Ca3AuSn3Bi2 (P-62m, no. 189)
functional: r2SCAN+rVV10
unit cell volume: 253.6 Å³
number of formula units Z: 1

bismuth oxysulphide (Pnnm, no. 58)
functional: MACE-MPA-0 (machine-learned potential)
conventional cell volume (Z = 2): 184.1 Å³

Zr2PbSiO8 (I-4m2, no. 119)
functional: PBEsol
volume of the conventional unit cell: 298.4 Å³
number of formula units Z: 2
volume per atom: 12.43 Å³

germanium(IV) oxide (I41/amd, no. 141)
functional: rigid-ion Morse (force field)
conventional cell volume: 122.3 Å³
number of formula units Z: 4

NaLaCu2F8 (I422, no. 97)
functional: r2SCAN
conventional cell volume: 319.0 Å³
number of atoms in the cell: 24

LiPS (P21/m, no. 11)
functional: vdW-DF2
unit cell volume (Z = 2): 121.6 Å³

Ca2Cu9Zn3 (C222)
functional: r2SCAN
cell volume V (28 atoms): 403.5 Å³

MgZn2F6 (P-31m, no. 162)
functional: r2SCAN
unit cell volume (9 atoms): 99.76 Å³

Cs2NaYCl6 (Fm-3m)
functional: optB88-vdW
cell volume V: 1219 Å³
number of atoms in the cell: 40

hexagonal pentatitanium trisilicide
functional: r2SCANh
conventional cell volume: 243.4 Å³
number of atoms in the cell: 16

Ba5In4Sb6 (Pmmn, no. 59)
functional: r2SCAN+rVV10
unit cell volume: 2199 Å³
number of atoms in the cell: 60

KBaB5O9 (P21/c, no. 14)
functional: r2SCAN
cell volume: 796.8 Å³
number of formula units Z: 4